Computed values

Compound	Space group	System	Theory	Remark	Result
amorphous Zn52Ge28W20 oxide	-	-	r²SCAN+rVV10	a learned potential made the glass; this method failed its lab check; its conductivities tend to be low	k$_{AF}$ (T = 300 K) 0.620 W m⁻¹ K⁻¹; thermal diffusivity α at 300 K 0.262 mm²/s
BaSb3	C2/m	-	r²SCAN+rVV10	-	u$_{rms}$(Ba) along a at 298 K 0.107 Å; square root of the b-axis mean-square displacement of Ba at 298 K 0.126 Å; rms displacement of Ba along c at 298 K 0.118 Å; u$_{rms}$(Sb) along a at 298 K 0.124 Å; square root of the b-axis mean-square displacement of Sb at 298 K 0.118 Å; rms displacement of Sb along c at 298 K 0.120 Å
CoNi2PtN	P4/mmm	-	r²SCAN + spin-orbit coupling	-	orbital moment of Ni for c-axis magnetisation 0.024 μ_B; orbital moment of Pt for c-axis magnetisation 0.102 μ_B; orbital moment of N for c-axis magnetisation 0.000 μ_B
ordered GeS$_{0.4}$Se$_{0.2}$Te$_{0.4}$(0 1 0) surface	#8	5.9 Å thick layer	MS-PBEl	-	surface ionisation energy 4.74 eV